DFT results

Formula  Symmetry  System  Method  Result
C10H12FeN6O2PdS4  #2  -  r2SCAN+rVV10  second-order elastic constant C11 19.4 GPa; second-order elastic constant C12 11.9 GPa; second-order elastic constant C13 10.0 GPa; second-order elastic constant C22 28.1 GPa; second-order elastic constant C23 20.4 GPa; second-order elastic constant C33 31.4 GPa
Ag2AlGaS4  #17  (2+2) SL  PET-OMAD-S+D3(BJ) (machine-learned potential)  atomic volume 20.2 Å³/atom
C2Cs4I13Pr6  #141  -  r2SCAN+rVV10  average partial charge on cesium by Bader partitioning 0.85 e; average partial charge on praseodymium by Bader partitioning 1.57 e; average partial charge on carbon by Bader partitioning -1.47 e; average partial charge on iodine by Bader partitioning -0.76 e
CaNb3O6  Immm  -  r2SCAN  second-order elastic constant C11 262 GPa; second-order elastic constant C12 107 GPa; second-order elastic constant C13 118 GPa; second-order elastic constant C22 362 GPa; second-order elastic constant C23 123 GPa; second-order elastic constant C33 363 GPa